Calculated properties

| Formula | Symmetry | Case | Theory | Remark | Result |
|---|---|---|---|---|---|
| triclinic C13H10CuN2O6 | #2 | - | r2SCAN+rVV10 | - | average N Bader charge -1.32 e; average H Bader charge 0.22 e; average Cu Bader charge 1.19 e; average C Bader charge 0.51 e; average O Bader charge -1.22 e |
| orthorhombic GaBAsSb | #25 | - | GGA-PBEsol | - | formation energy 0.2 eV atom⁻¹ |
| Ba3Ga3TaSi2O14 | P321 | - | r²SCAN | - | VB1–VB2 splitting 0.04 eV |
| AgCuAsO4 | I-4 | Pt substituting for Ag, 1 in 4 | GGA-PBEsol | doubtful | substitution energy 0.9 eV |
| monoclinic UCe2Na3Se6 | #12 | - | r2SCAN+rVV10 | - | Js 0.18 T |
| hexagonal Rh6CaSi4 | #187 | - | r²SCAN | - | nearest-neighbour Rh–Si distance 2.42 Å; nearest-neighbour Ca–Rh distance 3.05 Å |
| Au(111) deposited on Pd3Sn(111) | - | - | r2SCAN+rVV10 | - | work of separation W_sep 2.54 J m⁻²; minimum atom–atom distance between film and substrate 2.86 Å; work function difference (Au minus Pd3Sn) 0.65 eV |
| tetragonal Sn2Ni2BaO7 | #139 | - | r2SCAN+U | - | single-axis rms displacement u_rms (Ba, 298 K) 0.081 Å; single-axis rms displacement u_rms (Ni, 298 K) 0.063 Å; single-axis rms displacement u_rms (Sn, 298 K) 0.052 Å; single-axis rms displacement u_rms (O, 298 K) 0.079 Å |
| Ga2Te5 | I4/m | - | r2SCAN+rVV10 and r2SCAN | - | electron Fröhlich coupling constant 0.366; e⁻ polaron binding energy 6.8 meV; polaronic electron mass 0.21 m_e; average ħω_LO 19 meV |
| orthorhombic SnCoAs | #31 | - | r2SCAN with spin–orbit coupling | - | orbital moment per Co atom (M ∥ a) 0.028 μ_B |
| F-43m GaAs(111)B on R-3m TlBiS2(0001) | - | - | r2SCAN+rVV10 | - | work of separation W_sep 0.60 J m⁻²; minimum atom–atom distance between film and substrate 2.36 Å |
| orthorhombic RhAuF4 | #65 | keeping the AgRhF4 lattice | HSE06+D3(BJ) | - | lowest zone-center optical phonon frequency (negative if imaginary) -73.47 cm⁻¹ |